Formula, Symmetry, Method, Result
Sr₇Sn₃N₂, Cmmm, DFT (r2SCAN), N(EF) including spin-orbit coupling 0.13 per eV per atom
Y₄PtSe₃, Cmmm, DFT (r2SCAN), N(EF) including spin-orbit coupling 0.56 per eV per atom
KPt₄B₄, I4/m, DFT (r2SCAN), N(EF) including spin-orbit coupling 0.29 per eV per atom; cohesive energy with SOC 5.37 eV atom⁻¹
ScPt₃Al₂, P6₃/mmc, DFT (r2SCAN), N(EF) including spin-orbit coupling 0.23 per eV per atom; cohesive energy with SOC 5.66 eV atom⁻¹
HfTiN, P3m1, DFT (r2SCAN), N(EF) including spin-orbit coupling 0.86 per eV per atom; cohesive energy with SOC 6.50 eV atom⁻¹
Mg₃Pt₂Sn, Pmc2₁, DFT (r2SCAN), N(EF) including spin-orbit coupling 0.36 per eV per atom
Zr₆AuAl, P4/mmm, DFT (r2SCAN), N(EF) including spin-orbit coupling 0.84 per eV per atom
Zr₆PdAu₅, C2/m, DFT (r2SCAN), N(EF) including spin-orbit coupling 0.67 per eV per atom
YPt₂O₄, I4₁/a, DFT (r2SCAN), N(EF) including spin-orbit coupling 0.22 per eV per atom; cohesive energy with SOC 5.51 eV atom⁻¹
Pt₂As, C2/m, DFT (r2SCAN), N(EF) including spin-orbit coupling 0.43 per eV per atom
Sc₈Co₂Sn, C2/m, DFT (r2SCAN), N(EF) including spin-orbit coupling 0.73 per eV per atom
Zr₅ZnBi₃, P6₃/mcm, DFT (r2SCAN), N(EF) including spin-orbit coupling 0.46 per eV per atom
Sc₅Sb₂Te₂, Cmce, DFT (r2SCAN), N(EF) including spin-orbit coupling 0.83 per eV per atom
YSc2Pt, Immm, DFT (r2SCAN), N(EF) including spin-orbit coupling 1.07 per eV per atom; cohesive energy with SOC 4.99 eV atom⁻¹
Ti5CoSn3, P63/mcm, DFT (r2SCAN), N(EF) including spin-orbit coupling 0.78 per eV per atom
LaTaSi₃, P6₃/mmc, DFT (r2SCAN), N(EF) including spin-orbit coupling 0.47 per eV per atom; cohesive energy with SOC 5.70 eV atom⁻¹